Simulation summary

[r²SCAN] CuInTiSe3 (No. 63): quadrupole coupling size (In) = 28.9 MHz, highest NQR line (In) = 4.82 MHz, field gradient Vzz (Ti) = -1.84 ×10²¹ V/m², field gradient's asymmetry (Ti) = 0.99, quadrupole coupling size (Ti) = 11.0 MHz, highest NQR line (Ti) = 2.11 MHz
[r²SCAN + SOC] monazite-type LaAsO4 (P21/c), electrons: highest power factor over relaxation time (300 K) = 2.8 ×10¹⁰ W/(m K² s), highest power factor over relaxation time (600 K) = 5.0 ×10¹⁰ W/(m K² s), highest power factor over relaxation time (900 K) = 5.5 ×10¹⁰ W/(m K² s)
[r²SCAN] LiLaSiO4 (P21/c): mean electron mass = 0.91 m_e
[r²SCAN] CaMg2WO6 (No. 146): distance to the next valence band = 0.10 eV
[r²SCANh] La3Sc2Ga3O12 garnet: static permittivity = 14.3
[r²SCAN] ScAgIn (No. 189): plasma frequency = 2.86 eV, rms Fermi velocity = 4.15 ×10⁵ m/s, resistivity times mean free path = 26.7 ×10⁻¹⁶ Ω m², lowest plasma frequency = 1.54 eV, highest plasma frequency = 4.45 eV, resistivity times mean free path along best axis = 11.9 ×10⁻¹⁶ Ω m²
[r²SCAN] WCoB (Pnma): shear modulus = 215 GPa, Young's modulus = 536 GPa, Poisson ratio = 0.25, density = 13.9 g/cm³, hydrostatic bulk modulus = 357 GPa, universal anisotropy index = 0.21; vs lab value: density 13.69 g/cm³
[r²SCAN+rVV10] Ca7Bi3O2 (No. 65): plasma frequency = 2.12 eV, rms Fermi velocity = 3.61 ×10⁵ m/s, resistivity times mean free path = 41.3 ×10⁻¹⁶ Ω m², lowest plasma frequency = 0.78 eV, highest plasma frequency = 2.71 eV, resistivity times mean free path along best axis = 25.4 ×10⁻¹⁶ Ω m²
[r²SCAN] SrNbF6 (No. 166): magnetisation = 0.069 T
[PET-OMat-S (machine-learned potential)] Hf2PdIn (No. 123): bulk modulus = 109 GPa
[HISS] trinickel silicide (Ni3Si) (No. 225): volume = 10.3 Å³/atom
[r²SCAN] CaZnF4 (I41/a), (001) surface: surface energy = 0.60 J/m2
[r²SCAN] TaVNi6 (No. 65), uniaxial strain ε = +2% along [100]: volume = 11.6 Å³/atom
[r²SCAN+rVV10] amorphous Ti44Hf32Y24 oxide (remark: a learned potential made the glass): Cahill-Pohl minimum thermal conductivity at 300 K = 1.0 W/(m K), Cahill-Pohl minimum thermal conductivity at high temperature = 1.2 W/(m K), longitudinal speed of sound = 5.40 km/s, transverse speed of sound = 2.80 km/s
[r²SCAN+rVV10 and r²SCAN] BaAg2SnSe3S (P1): mean longitudinal polar phonon = 17 meV
[GGA-PBEsol] Rb3LaF6 (No. 12): lowest optical phonon at the zone centre (negative if imaginary) = -36.48 cm⁻¹, mean electronic relative permittivity = 2.089, long-wavelength refractive index (mean over directions) = 1.445
[r²SCAN+U] Li4MnAlO6 (C2): plasma frequency = 0.92 eV, rms Fermi velocity = 0.83 ×10⁵ m/s, resistivity times mean free path = 53.3 ×10⁻¹⁶ Ω m², lowest plasma frequency = 0.76 eV, highest plasma frequency = 1.07 eV, resistivity times mean free path along best axis = 43.0 ×10⁻¹⁶ Ω m²
[vdW-DF] IrAlO4 (No. 65): density of states within about 0.4 eV of the Fermi level = 0.452 states/eV per atom
[r²SCAN] CaLaPd8B2 (No. 191): elastic constant (C11) = 227 GPa, elastic constant (C12) = 110 GPa, elastic constant (C13) = 84.3 GPa, elastic constant (C33) = 260 GPa, elastic constant (C44) = 43.8 GPa
[r²SCAN+U] NaNiIrO4 (No. 74): sizes of spin moments (with spin-orbit coupling, Ni) = 1.58 μB, sizes of spin moments (with spin-orbit coupling, Ir) = 0.74 μB
[r²SCAN] delta-MoN (P63mc), (10-10) surface: surface energy = 2.30 J/m2
[r²SCAN] Nb6VZn (No. 139): net moment = 0.00 μB/atom
[r²SCAN] Hf2Ge (No. 189): bulk modulus = 140 GPa
[RPA+ on r²SCAN's orbitals] carbon (C), Zn diffusing interstitially, diamond-cubic, neutral (remark: At the lowest form the closed shell isn't the lowest electronic state; In r2SCAN, at the lowest form, the triplet lies only -0.04 eV from the closed shell before it relaxes, and no path was calculated in it; r2SCAN's gap at that k-point is only 0.16 eV in one structure, and the RPA is unsure at small gaps): migration barrier (along [1 0 -1]) = 1.72 eV